DFT results

CaSnO3/Ba0.5Sr0.5TiO3 heterojunction (substrate: CaSnO3(001)); a dielectric-dependent hybrid + SOC; hole barrier from the first layer into the second -1.130 eV; calculated first layer's gap 4.986 eV; calculated second layer's gap 3.280 eV
β-Ga2O3/β-AlIn0.25Ga0.75O3 heterojunction (substrate: β-Ga2O3(−201)); a dielectric-dependent hybrid + SOC (remark: this method failed a lab check: barrier for holes); hole barrier from the first layer into the second 0.0388 eV
GaN/In0.3125Al0.1875Ga0.5N heterojunction (substrate: In0.25Ga0.75N(0001)); HSE06 + SOC (remark: this method failed a lab check: barrier for holes); hole barrier from the first layer into the second -0.0282 eV
β-Al0.5In0.25Ga1.25O3/β-Al1.25In0.25Ga0.5O3 heterojunction (substrate: β-Al0.5In0.25Ga1.25O3(010)); a dielectric-dependent hybrid + SOC (remark: this method failed a lab check: barrier for holes); hole barrier from the first layer into the second 0.221 eV